Calculated properties

A15 Nb3Sn (Pm-3n), uniaxially strained by +2% along [111] / MACE-MPA-0 (machine-learned potential) / elastic strain energy 4.071 meV atom⁻¹ / uniaxial stress σ (positive in tension) 3.468 GPa